Calculated properties

We ran r2SCAN+rVV10 shifted to the HSE06 gap on Y$_2$Cl$_3$ [C2/m] and found that its n$_∞$ is 2.71, its high-frequency relative permittivity is 7.34, its refractive index at 589 nm is 2.23, its double refraction at long wavelengths is 0.191, its birefringence Δn at 589 nm is 0.868 and its direct optical absorption onset E$_{onset}$ at 1 μm⁻¹ is 1.34 eV.